crystal & symmetry & functional & net moment per formula unit [μB] \\
\hline
CoNi₆Al & P4/mmm & DFT (r2SCAN) & 5.31 \\